ErGe6Mn6 in P6/mmm, hexagonal by r2SCAN -> resistivity–mean free path product along the worst axis 93.6 ×10⁻¹⁶ Ω m²
zircon-type HfO4Si, vacancy–vacancy defect pair (VO–VSi) by r2SCAN (remark: v_O–v_Si can rearrange into a lower defect; v_Si(-4) may not be converged; v_Si can rearrange into a lower defect) -> binding energy ((V_O–V_Si)²⁻ from V_O²⁺ + V_Si⁴⁻, isolated defects minus complex) 5.93 eV, binding energy ((V_O–V_Si)³⁻ from V_O⁺ + V_Si⁴⁻, isolated defects minus complex) 3.37 eV
(NH3OH)2SiF6·2H2O in C2/c, monoclinic by r2SCAN+rVV10 -> m_h* along b 9.7 m_e, m* of holes at 9° from the c-axis 18 m_e
Cr2F6Sr in C2/m, monoclinic by r2SCAN+U -> average on-site harmonic force constant for strontium 119 N/m, average on-site harmonic force constant for chromium 243 N/m, average on-site harmonic force constant for fluorine 97 N/m
InNi2Y in P63/mmc, hexagonal, neutral Y antisite on the In site (YIn), 32-atom cell, from the pure elements by MACE-MPA-0 (machine-learned potential) -> energy of formation 0.28 eV
ClNbO8Pb2Se2(100) in P21, monoclinic, terminated by O over Se, from the bulk band edges by HSE06 -> surface ionization potential 7.49 eV
Cu2Sb-type MnAlGe in P4/nmm by PBEsol -> transport e-ph coupling strength of minority-spin electrons 1.91
GeInRh2Sr in P4/nmm, tetragonal by r2SCAN (remark: metallic, and in good metals electrons carry most of the heat) -> B/G ratio 2.71, longitudinal elastic wave velocity (v_l) 4.52 km s⁻¹, transverse speed of sound 2.25 km s⁻¹, mean acoustic wave velocity 2.52 km s⁻¹, T_D 276 K, theoretical minimum κ_L 0.68 W m⁻¹ K⁻¹